Crystal, Symmetry, System, Theory, Remark, Bulk resistivity at room temperature [μΩ-cm]
TiCu3S4, P-43m, -, r2SCAN, doubtful, 162.6
TiAlB4, P6/mmm, superlattice period 1 + 1, r2SCAN, -, 11.5
NiAs-type NiBi, P6_3/mmc, -, r2SCAN, -, 10.0
Sc6As5S, C2/m, -, r2SCAN, -, 16.0
ordered HfZn0.5Cd0.5, P4/mmm, same cell size and shape as Hf2ZnIn, PBEsol, -, 26.2
TiTaAgC, R3m, -, r2SCAN, doubtful, 42.9
Ti4GaN2, Cmcm, -, r2SCAN, -, 36.0
LaSn2, Cmmm, -, PBEsol + spin-orbit coupling, -, 37.0
TaWMoC3, R3, -, PBEsol, -, 18.7
Nb4CoP, P4/mcc, -, r2SCAN, -, 110.0
Mg2Pd, Fd-3m, -, r2SCAN, -, 17.0
Sr2Ir3Cu, R-3m, -, r2SCAN, doubtful, 144.4
Pt2RhCu5, I4/mmm, -, PBEsol, -, 10.5
Sc6Sn2N, Fm-3m, -, r2SCAN, -, 68.0